At the r2SCAN level, Zr₂TiNi₄Sb₄ in Pm, no. 6 shows a Zr 4d partial density of states at the Fermi level per eV per Zr atom of 0.60, a Ti 3d partial density of states at the Fermi level per eV per Ti atom of 0.79, a Ni 3d partial density of states at the Fermi level per eV per Ni atom of 0.37, a Sb 5s partial density of states at the Fermi level per eV per Sb atom of 0.011 and a Sb 5p partial density of states at the Fermi level per eV per Sb atom of 0.15. According to r2SCAN, Co₂NiAl₉ in Immm, no. 71 has a Co 3d partial density of states at the Fermi level per eV per Co atom of 0.51, a Ni 3d partial density of states at the Fermi level per eV per Ni atom of 0.28 and an Al 3p partial density of states at the Fermi level per eV per Al atom of 0.18. According to r2SCAN, Sr2Cu4GeSb3 in P-4m2 has a Sr 4d partial density of states at the Fermi level per eV per Sr atom of 0.19, a Cu 3d partial density of states at the Fermi level per eV per Cu atom of 0.13, a Ge 4s partial density of states at the Fermi level per eV per Ge atom of 0.026, a Ge 4p partial density of states at the Fermi level per eV per Ge atom of 0.40, a Sb 5s partial density of states at the Fermi level per eV per Sb atom of 0.017 and a Sb 5p partial density of states at the Fermi level per eV per Sb atom of 0.41. At the r2SCAN level, Sr₂MgAu₃In₄ in P4̄m2, no. 115 shows a Sr 4d partial density of states at the Fermi level per eV per Sr atom of 0.50, an Au 5d partial density of states at the Fermi level per eV per Au atom of 0.093, an In 5s partial density of states at the Fermi level per eV per In atom of 0.050 and an In 5p partial density of states at the Fermi level per eV per In atom of 0.70. At the r2SCAN level, Au8In2Al in C2/m shows an Au 5d partial density of states at the Fermi level per eV per Au atom of 0.081, an In 5s partial density of states at the Fermi level per eV per In atom of 0.13, an In 5p partial density of states at the Fermi level per eV per In atom of 0.40 and an Al 3p partial density of states at the Fermi level per eV per Al atom of 0.38. According to r2SCAN, D022 VPt₃ has a V 3d partial density of states at the Fermi level per eV per V atom of 1.06 and a Pt 5d partial density of states at the Fermi level per eV per Pt atom of 0.53. At the r²SCAN+rVV10 level, Sr₂YbS₃ in P3̄m1, no. 164 shows a Sr 4d partial density of states at the Fermi level per eV per Sr atom of 0.018, an Yb 5d partial density of states at the Fermi level per eV per Yb atom of 0.018, an Yb 4f partial density of states at the Fermi level per eV per Yb atom of 2.42 and a S 3p partial density of states at the Fermi level per eV per S atom of 0.007. According to r2SCAN, Sc5PtGa4 in P4/mmm has a Sc 3d partial density of states at the Fermi level per eV per Sc atom of 0.47, a Pt 5d partial density of states at the Fermi level per eV per Pt atom of 0.18, a Ga 4s partial density of states at the Fermi level per eV per Ga atom of 0.034 and a Ga 4p partial density of states at the Fermi level per eV per Ga atom of 0.14. At the r2SCAN level, GdZn₂ in Imma, no. 74 shows a Gd 5d partial density of states at the Fermi level per eV per Gd atom of 1.28, a Gd 4f partial density of states at the Fermi level per eV per Gd atom of 0.045 and a Zn 3d partial density of states at the Fermi level per eV per Zn atom of 0.013. At the r2SCAN level, Zr₂Nb₃Ru in P6₃/mmc, no. 194 shows a Zr 4d partial density of states at the Fermi level per eV per Zr atom of 0.44, a Nb 4d partial density of states at the Fermi level per eV per Nb atom of 0.65 and a Ru 4d partial density of states at the Fermi level per eV per Ru atom of 0.24. According to r2SCAN, BaPt2Al3 in Cmcm has a Ba 5d partial density of states at the Fermi level per eV per Ba atom of 0.48, a Pt 5d partial density of states at the Fermi level per eV per Pt atom of 0.21 and an Al 3p partial density of states at the Fermi level per eV per Al atom of 0.31. At the r2SCAN level, TiNbAlC in P6₃mc, no. 186 shows a Ti 3d partial density of states at the Fermi level per eV per Ti atom of 0.59, a Nb 4d partial density of states at the Fermi level per eV per Nb atom of 0.46, an Al 3p partial density of states at the Fermi level per eV per Al atom of 0.13 and a C 2p partial density of states at the Fermi level per eV per C atom of 0.037. According to r2SCAN, Sr2Zn3In4Al in P-4m2 has a Sr 4d partial density of states at the Fermi level per eV per Sr atom of 0.36, a Zn 3d partial density of states at the Fermi level per eV per Zn atom of 0.010, an In 5s partial density of states at the Fermi level per eV per In atom of 0.040, an In 5p partial density of states at the Fermi level per eV per In atom of 0.43 and an Al 3p partial density of states at the Fermi level per eV per Al atom of 0.19. At the r2SCAN level, SrCa₂RhIn in P4/mmm, no. 123 shows a Sr 4d partial density of states at the Fermi level per eV per Sr atom of 0.52, a Ca 3d partial density of states at the Fermi level per eV per Ca atom of 0.21, a Rh 4d partial density of states at the Fermi level per eV per Rh atom of 0.41, an In 5s partial density of states at the Fermi level per eV per In atom of 0.020 and an In 5p partial density of states at the Fermi level per eV per In atom of 0.68. According to r2SCAN, Mo₂NiB₂ in P4/mbm, no. 127 has a Mo 4d partial density of states at the Fermi level per eV per Mo atom of 0.64, a Ni 3d partial density of states at the Fermi level per eV per Ni atom of 0.47 and a B 2p partial density of states at the Fermi level per eV per B atom of 0.070. According to r2SCAN, Cu2P3O10 in P21/m has a Cu 3d partial density of states at the Fermi level per eV per Cu atom of 0.55, a P 3p partial density of states at the Fermi level per eV per P atom of 0.010 and an O 2p partial density of states at the Fermi level per eV per O atom of 0.086.